Calculated properties

Bi1 Sb3 Se1 Te5 in #8 by PET-MAD-S 1.6+D3(BJ) (machine-learned potential) -> unit cell volume (Z = 2) 648.9 Å³, volume per atom 32.45 Å³
Ba1 F6 Ti1 in #166 by PET-MAD-S 1.6 (machine-learned potential) -> unit cell volume (hexagonal axes, 24 atoms) 343.5 Å³